Calculations on rhombohedral calcium chromium bromide CaCrBr6 (R-3) with r²SCAN+rVV10 (remark: another spin order may be lower) yield a net magnetic moment of 2.01 μB/formula unit.
With r²SCAN+U, we obtain for Fe2In3VO9 (P63mc) a net magnetic moment of 0.00 μB/formula unit.
With PW91, we obtain for orthorhombic strontium lanthanum iron oxide SrLaFeO4 (Cmcm) (remark: another spin order may be lower) a net magnetic moment of 3.73 μB/formula unit.
With optB86b-vdW, we obtain for tetragonal titanium telluride Ti3Te2 (I4/mmm) a net magnetic moment of 0.00 μB/formula unit.
With r²SCAN+rVV10, we obtain for cubic Sr3PF3 (Pm-3m) a net magnetic moment of 0.00 μB/formula unit.
Calculations on Y4Si3Se (I4/mmm) with DFT-r2SCAN yield a net magnetic moment of 0.00 μB/formula unit.
Calculations on DyPtSi3 (I4mm) with HSE12s (remark: another spin order may be lower) yield a net magnetic moment of 5.03 μB/formula unit.
With DFT-PBEsol, we obtain for tetragonal yttrium cobalt germanide YCo2Ge2 (I4/mmm) a net magnetic moment of 0.00 μB/formula unit.
Calculations on Cs3MnBr7 (P4/mbm) with r²SCAN+U+rVV10 yield a net magnetic moment of 3.00 μB/formula unit.
With DFT-r2SCAN, we obtain for monoclinic PrNbO4 (praseodymium niobate) (C2/c) (remark: 4f moments left out) a net magnetic moment of 0.00 μB/formula unit.
Calculations on monoclinic intermetallic CoAu2Cu (C2/m) with DFT-PBEsol (remark: another spin order may be lower) yield a net magnetic moment of 1.70 μB/formula unit.
Calculations on orthorhombic intermetallic SmCu2Al (Pnma) with DFT-r2SCAN (remark: 4f moments left out) yield a net magnetic moment of 0.00 μB/formula unit.
Calculations on hexagonal calcium zinc hafnium nitride CaZnHf2N4 (P63mc) with DFT-r2SCAN yield a net magnetic moment of 0.00 μB/formula unit.
With r²SCAN+D3, we obtain for scheelite-type gadolinium lithium fluoride (remark: in its own antiferromagnetic order) a net magnetic moment of 0.00 μB/formula unit.
Calculations on orthorhombic magnesium manganese iron oxide MgMnFeO4 (Pmn21) with PBE+U yield a net magnetic moment of 0.00 μB/formula unit.
With DFT-PBEsol, we obtain for NbMn4Mo5 (P4/mmm) (remark: another spin order may be lower) a net magnetic moment of 3.79 μB/formula unit.